Computed values

Task: estimate the r2SCAN result for Zn₄PtO₅ (P4₂/mmc).
Answer: theoretical density 7.40 g/cc, energy relative to competing phases 44 meV atom⁻¹ and crystal binding energy relative to isolated atoms 3.95 eV per atom

Task: estimate the r2SCAN result for Li2AuBi (Cmcm).
Answer: theoretical density 8.22 g/cc, crystal binding energy relative to isolated atoms 2.68 eV per atom and Fermi-level density of states 0.04 per eV per atom

Q: What does r2SCAN+rVV10 give for Cs₂TlRhF₆ (Fm3̄m)?
A: The theoretical density is 5.96 g/cc and the crystal binding energy relative to isolated atoms is 3.95 eV per atom.

Task: estimate the r2SCAN+U result for rutile manganese(IV) oxide.
Answer: theoretical density 5.21 g/cc
As measured, it has a density of 5.08 g/cm³ (pyrolusite).